Computed values

crystal & space group & system & theory & remark & result \\
\hline
trigonal RbK5Si6B18 & P-3m1 & - & HSE06 hybrid DFT & - & calculated E_g 3.02 eV \\
AlGaSb2(001)/YAs interface & - & - & r2SCAN meta-GGA & - & interfacial energy per unit area (γ_int) 0.58 J m-2 \\
melt-quenched amorphous Si-Ca-La-O (cation ratio Si:Ca:La = 64:29:7) & - & - & r2SCAN meta-GGA & a learned potential made the glass & static relative permittivity 7.633 \\
monoclinic cesium barium thorium sulfide Cs2BaThS4 & P2/m & absolute temperature 300 K & r2SCAN+rVV10 & - & median mean free path of heat-carrying phonons 14 nm; thermal-conductivity-weighted median phonon group velocity 1.6 km/s; median τ_ph (heat carriers) 10 ps \\
triclinic NaI·2H2O & P-1 & - & r2SCAN+rVV10 & - & elastic tensor component C45 -0.1 GPa; elastic tensor component C46 -1.8 GPa; elastic tensor component C56 -1.9 GPa \\
monoclinic lithium tantalum oxide LiTa3O8 & P21/c & - & r2SCAN meta-GGA & - & heat of formation -3.04 eV atom⁻¹ \\
hexagonal BaPt5 intermetallic & P6/mmm & - & PBEsol with spin–orbit coupling & - & intrinsic resistivity at 300 K 26.0 μΩ·cm \\
Sr2Au6ZnGe & C2/m & - & r2SCAN meta-GGA & - & principal EFG component V_zz at the Sr site 1.03 ×10²¹ V/m²; Sr-site field-gradient asymmetry parameter 0.30; Sr quadrupolar coupling magnitude 7.62 MHz; Sr NQR frequency ν_NQR (highest line) 1.26 MHz; principal EFG component V_zz at the Zn site -5.86 ×10²¹ V/m²; Zn-site field-gradient asymmetry parameter 0.21 \\
hexagonal KAlPH & P63mc & - & r2SCAN shifted to the HSE06 gap & - & photon energy hν at the 1 per micron onset of direct absorption 3.70 eV; calculated absorption onset relative to the band gap 0.60 eV; photon energy hν at the 10 per micron onset of direct absorption 4.25 eV; direct-transition absorption coefficient α(589 nm) 0.00 per μm; ideal PCE at 0.5 μm absorber thickness (direct transitions only) 0.4 % \\
rhombohedral titanium carbide Ti4C & R-3m & - & r2SCAN meta-GGA & - & reflection dip wavelength λ_dip 460 nm; reflectance at the dip 45 % \\
hexagonal Ge2Bi2Te5 & - & -0.8% isotropic strain within the (0001) plane & GW (G0W0 from PBEsol) & - & calculated E_g 0.90 eV \\
MgInF6 & Fm-3m & - & r2SCAN+D3(BJ) & - & DOS near E_F (about ±0.2 eV) 1.309 states/eV per atom \\
tetragonal Ba8Bi4OF2 & I4/mmm & - & r2SCAN with spin–orbit coupling & The undoped crystal's own electrons and holes change the coefficient by 10 μV/K or more up to 10¹⁹ per cm³ at 300 K, up to 10¹⁹ at 600 K and up to 10²⁰ at 900 K, and the second set's often at heavier doping and lower temperature too. Those values hang on the gap, and on giving electrons and holes the same relaxation time. r2SCAN usually makes a gap too narrow. HSE06 gives these bands a gap of 0.38 eV & undoped conductivity σ divided by scattering time τ at 300 K 0.78 ×10¹⁸ per Ω m s; undoped conductivity σ divided by scattering time τ at 600 K 2.2 ×10¹⁸ per Ω m s; undoped conductivity σ divided by scattering time τ at 900 K 3.6 ×10¹⁸ per Ω m s \\
Sc2ZnIn5 & Amm2 & - & r2SCAN meta-GGA & - & mean net atomic charge of Sc from Bader analysis 1.38 e; mean net atomic charge of Zn from Bader analysis -0.38 e; mean net atomic charge of In from Bader analysis -0.48 e \\
Ca3BiP & C2/m & - & r2SCAN+rVV10 shifted to the HSE06 gap & - & calculated absorption onset relative to the band gap 0.51 eV; photon energy hν at the 10 per micron onset of direct absorption 2.11 eV; direct-transition absorption coefficient α(589 nm) 10 per μm; ideal PCE at 0.5 μm absorber thickness (direct transitions only) 18.6 % \\
tetragonal potassium lithium iodide KLi2I3 & P-4m2 & - & r2SCAN+rVV10 & - & hole effective mass in the ab plane 0.91 m_e \\
Nd2O2S & P-3m1 & - & r2SCAN meta-GGA & - & mean vibrational wavenumber of the Nd sublattice 142 cm-1; mean vibrational wavenumber of the O sublattice 388 cm-1; mean vibrational wavenumber of the S sublattice 229 cm-1 \\
Pb5S2SeTe2 & I4mm & +3% biaxial strain in the (110) plane & r2SCANh & - & calculated E_g 1.36 eV \\
tetragonal Mo4Cr5 intermetallic & I4/mmm & neutral Cr-site vacancy (VCr) (8-fold site), supercell size: 27 atoms & r2SCAN meta-GGA & - & avg. 1NN radial relaxation around the defect (+ outward, − inward) 0.040 Å; maximum host-atom displacement 0.043 Å \\
trigonal thallium aluminum molybdenum oxide TlAlMo2O8 & P-3m1 & electron carriers & HSE06 with spin–orbit coupling & - & thermopower at 900 K for a doping level of 1e+18 cm⁻³ -844 μV/K; thermopower at 900 K for a doping level of 1e+19 cm⁻³ -646 μV/K; thermopower at 900 K for a doping level of 1e+20 cm⁻³ -447 μV/K; thermopower at 900 K for a doping level of 1e+21 cm⁻³ -247 μV/K \\
InSiO3 & P-31m & C on O's site & r2SCAN with HSE06 band edges & - & (2-/1-) defect level above the top of the valence band 3.32 eV; (2-/1-) defect level below the bottom of the conduction band 1.03 eV \\
monoclinic InSbTe2 & P21/m & - & r2SCAN+rVV10 & - & cell volume per atom 31.3 Å3/atom \\
rhombohedral In3GaAsSb3 & R3m & - & MACE-MPA-0 (machine-learned potential) & - & wavenumber of the lowest-lying optical phonon at the Brillouin zone centre (negative if imaginary) 30.88 cm-1 \\
tetragonal KNaWO2F4 & P4/nmm & - & r2SCAN with spin–orbit coupling & - & r2SCAN band gap with spin-orbit coupling 2.70 eV \\
tetragonal BaSr2CaSb2O & I4mm & - & r2SCAN with spin–orbit coupling & The undoped crystal's own electrons and holes change the coefficient by 10 μV/K or more up to 10¹⁸ per cm³ at 900 K, and the second set's often at heavier doping and lower temperature too. Those values hang on the gap, and on giving electrons and holes the same relaxation time. r2SCAN usually makes a gap too narrow. HSE06 gives these bands a gap of 1.27 eV & undoped conductivity σ divided by scattering time τ at 600 K 0.00015 ×10¹⁸ per Ω m s; undoped conductivity σ divided by scattering time τ at 900 K 0.0077 ×10¹⁸ per Ω m s \\
orthorhombic cesium holmium cadmium telluride CsHoCdTe3 & Cmcm & - & r2SCAN+rVV10 and r2SCAN & - & mean LO phonon frequency ω_LO 16 meV \\
tetragonal Ta4Rh5 intermetallic & I4/mmm & - & r2SCAN meta-GGA & elastically unstable & elastic tensor component C11 177 GPa; elastic tensor component C12 397 GPa; elastic tensor component C13 217 GPa; elastic tensor component C33 316 GPa; elastic tensor component C44 153 GPa; elastic tensor component C66 102 GPa \\
KLaO2(10-14) [R-3m] with a CuSe2(010) [Pnnm] overlayer & - & - & r2SCAN+rVV10 & this method failed a lab check: work of separation & separation work 0.54 J m-2 \\
monoclinic KVO2(SeO4)·3H2O & P21 & - & r2SCAN meta-GGA & - & heat of formation -1.38 eV atom⁻¹ \\
orthorhombic Cd3TeSe2 & Fdd2 & - & r2SCAN+rVV10 & - & modulus of rigidity 14.1 GPa; Young's modulus 38.8 GPa; Poisson ratio (ν) 0.37; mass density 5.69 g/cm^3; modulus of hydrostatic compression 49.8 GPa; universal anisotropy factor A_U 1.2 \\
LaYNb & P4/nmm & - & r2SCAN meta-GGA & - & Nb NQR frequency ν_NQR (highest line) 12.6 MHz \\
zircon-type LuAsO4 & - & - & r2SCAN meta-GGA & - & lattice thermal conductivity along the a axis at 300 K from the Boltzmann transport equation with r2SCAN 9.76 W m⁻¹ K⁻¹; component of the lattice thermal conductivity tensor along b at 300 K (DFT-r2SCAN, BTE) 9.76 W m⁻¹ K⁻¹; κ_ph ∥ c (300 K, BTE, r2SCAN) 12.43 W m⁻¹ K⁻¹; Λ_50 at 300 K (phonon BTE, r2SCAN) 50.6 nm; lattice contribution to the thermal conductivity at 300 K (directional average, single isotope per element, r2SCAN + BTE) 10.66 W m⁻¹ K⁻¹; four-phonon contribution to the total scattering rate of heat-carrying phonons at 300 K (BTE, r2SCAN) 4.3 % \\